First-principles data

formula	symmetry	theory	result
Ta3NbCr2N6	P3	PBEsol	unit cell volume (12 atoms) 126.5 Å³
trigonal BaSr$_2$O$_3$	P$\bar{3}$m1	MACE-MPA-0 (machine-learned potential)	conventional cell volume (Z = 1) 113.4 Å³
orthorhombic MgBe$_2$Se$_3$	Cmc2$_1$	HSEsol	unit cell volume (24 atoms) 465.1 Å³
trigonal Hf$_2$Rh$_3$Zn	P$\bar{3}$m1	r2SCAN	unit cell volume 190.8 Å³; number of formula units Z 2